- wurtzite lithium chloride: DFT-HSE06 calculated band gap 7.3 eV; vs expt.: LiCl (NaCl structure, Fm-3m): band gap = 9.4 eV
- barium aluminum selenide (BaAl2Se4) (No. 125), (110) surface, a half-occupied layer of Ba termination above Se: r2SCAN+rVV10 surface energy 0.5 J/m2